First-principles data

r2SCAN meta-GGA run on Ru₂InSn [P4/mmm, no. 123] finished: number of electrons in occupied 5s states per Sn atom = 1.1, occupied Sn 5s band centre relative to E_F = -8.61 eV, number of electrons in occupied 5p states per Sn atom = 2.4, occupied Sn 5p band centre relative to E_F = -4.24 eV